Computed values

1. orthorhombic CoPd2 (Immm), moments aligned ↑↑↓↓: PBEsol net spin moment 0.00 μB/atom
2. BeGeN2 (I-42d), Be vacancy: r2SCAN with HSE06 band edges (3+/2+) thermodynamic transition level above the valence band edge 0.15 eV, (3+/2+) thermodynamic transition level below the conduction band edge 4.31 eV, (2+/+) thermodynamic transition level above the valence band edge 0.44 eV, (2+/+) thermodynamic transition level below the conduction band edge 4.02 eV, (+/0) thermodynamic transition level above the valence band edge 1.01 eV, (+/0) thermodynamic transition level below the conduction band edge 3.45 eV
3. Zn2OS (P3): r2SCAN+rVV10 crystallographic density Dx 4.82 g cm⁻³, formation energy with respect to competing phases 46 meV atom⁻¹, E_coh per atom 3.60 eV/atom
4. monoclinic CaZnGe2O6 (C2/c): r2SCAN electron effective mass in a direction tilted 9 degrees from the perpendicular to the ab plane 0.35 m_0, effective mass of electrons in the plane perpendicular to that direction 0.42 m_0
5. trigonal Li2SrS2 (P-3m1): r2SCAN+rVV10 mean atomic volume 20.2 Å³/atom
6. orthorhombic K2ZnSi (Cmcm): r2SCAN shifted to the HSE06 gap refractive index at 589 nm for light polarized along a 3.04, RI at 589 nm (along b) 4.53, index of refraction for c-polarized light (589 nm) 4.95
7. ordered Hf0.5Zr0.5O2 (Pc), hafnium-site aluminum neighboring hafnium-site strontium (Al(Hf)–Sr(Hf)), ordered alloy: HSE06 binding energy Eb (positive means attraction) for (Al(Hf)–Sr(Hf))′′′ from Al(Hf)′ + Sr(Hf)′′ 0.12 eV
8. Pnnm Pd2B(010) deposited on P2_13 OsSi(100): r2SCAN+rVV10 with HSE06 band edges (remark: this method failed a lab check: a barrier's change between two metals on one substrate) barrier height ΦBn 0.73 eV, barrier height ΦBp 0.06 eV
9. orthorhombic Ba(NO3)Cl (Pnma): r2SCAN splitting of the top two valence bands 0.00 eV
10. monoclinic Zn3STe2 (Cc): Stillinger-Weber (force field) mean atomic volume 25.4 Å³/atom
11. BaRuIrGe2 (I-4m2), (100) surface, 17.1 Å film: HSE06 (remark: doubtful: it includes the strain energy of another functional's geometry) surface energy 1.48 J/m²
12. triclinic C11H10Cu2I2N2S (P-1), nitrogen-site oxygen (O(N)), 2i site, fractional coordinates 0.13, 0.42, 0.38, in equilibrium with the competing phases the host would decompose into: r2SCAN+rVV10 with HSE06 band edges (remark: further charges may be stable) energy of formation for net charge 0 with the electron chemical potential at the VBM 1.78 eV, energy of formation for net charge -1 with the electron chemical potential at the VBM 4.48 eV
13. monoclinic CuGeF4 (C2/c), at 3 GPa: MACE-MPA-0 (machine-learned potential) mean atomic volume 13.2 Å³/atom
14. Pd2InGe (P21/m): r2SCAN second-order elastic constant C11 147 GPa, second-order elastic constant C12 108 GPa, second-order elastic constant C13 111 GPa, second-order elastic constant C22 192 GPa, second-order elastic constant C23 79.3 GPa, second-order elastic constant C33 134 GPa
15. amorphous aluminum titanium tellurium oxide (Al/(Al+Ti+Te) = 0.34, Ti/(Al+Ti+Te) = 0.13): r2SCAN+rVV10 (remark: a learned potential made the glass; this method failed its lab check; its conductivities tend to be low) Allen–Feldman thermal conductivity κAF at T = 100 K 0.330 W/m-K, Allen–Feldman thermal conductivity κAF at T = 150 K 0.451 W/m-K, Allen–Feldman thermal conductivity κAF at T = 200 K 0.538 W/m-K, Allen–Feldman thermal conductivity κAF at T = 250 K 0.602 W/m-K, Allen–Feldman thermal conductivity κAF at T = 400 K 0.709 W/m-K, Allen–Feldman thermal conductivity κAF at T = 500 K 0.744 W/m-K
16. cubic TiV2O7 (Pa-3), neutral vacant oxygen site (Va(O)), Wyckoff position 24d at (0.06, 0.69, 0.4), in the O-rich limit: r2SCAN unrelaxed formation energy E_f 5.27 eV
17. rhombohedral Zr2SSeTe2 (R3m): rVV10 crystallographic density Dx 5.438 g cm⁻³, average nearest-neighbor distance 2.762 angstrom, lattice parameter a 3.810 angstrom, cell length c 39.98 angstrom, average Zr-site bond length (6 nearest neighbors) 2.816 angstrom
18. Cd(HSO4)2 (P21/c): r2SCAN+rVV10 energy above the hull (EAH) 0.0 meV atom⁻¹, E_coh per atom 4.09 eV/atom, crystallographic density Dx 3.50 g cm⁻³
19. monoclinic LaSc5O9 (Cm), ε = -2.4% along [010], all other strain components zero: r2SCAN wavenumber of the lowest-lying optical phonon at the Brillouin zone centre (negative if imaginary) 101.3 cm^-1, relative permittivity εr (electronic contribution, averaged over directions) 4.633, directionally averaged long-wavelength refractive index 2.152
20. cubic LuNi4In (F-43m): r2SCAN theoretical Eg 0.00 eV
21. orthorhombic Ra3SnO4 (Pmn2_1): r2SCAN crystallographic density Dx 8.17 g cm⁻³, formation energy with respect to competing phases 70 meV atom⁻¹, E_coh per atom 4.67 eV/atom
22. perovskite TbCrO3: r2SCAN+U second-order elastic constant C44 95.0 GPa, second-order elastic constant C55 122 GPa, second-order elastic constant C66 124 GPa
23. rhombohedral Ga5N3Sb2 (R3m): r2SCAN ΔHf -0.21 eV/atom
24. KSrNb2O6F (Immm), Ta substituting for Nb, 1 in 8: r2SCAN lattice parameter a 3.860 angstrom, b 7.682 angstrom, cell length c 22.43 angstrom, average nearest-neighbor distance at the 5-coordinate dopant site 1.945 angstrom, relative change in volume per atom 0.021 %